DFT results

| crystal | space group | theory | conventional cell volume [Å³] | number of atoms in the cell | volume per atom [Å³] |
|---|---|---|---|---|---|
| Ni2Pt | Cmmm | DFT (LDA) | 141.0 | 12 | 11.75 |